formula  space group  method  result
MoSe<sub>2</sub> doped to 10^20.67 cm⁻³ with niobium and grown at 1100 °C with the anion chemical potential a fraction 1 of the way from the anion-poor to the anion-rich limit  -  VASP (PBEsol with hybrid band edges)  common logarithm of the number of holes per cubic centimeter 20.67; E<sub>A</sub> − E<sub>V</sub> 0.147 eV; log₁₀ of the solubility C<sub>sol</sub> in cm⁻³ 20.45; dopant chemical potential relative to saturation 0.167 eV
Ga<sub>2</sub>MgTe<sub>4</sub>  I-42m, tetragonal  r2SCAN+rVV10  E<sub>f</sub> -0.55 eV/atom
hexagonal close-packed Re  -  WC  ρλ along the c-axis 4.469 10⁻¹⁶ Ω m²
MgBr2  P-3m1  r2SCAN meta-GGA  ε<sub>∞</sub> (r2SCAN) 3.22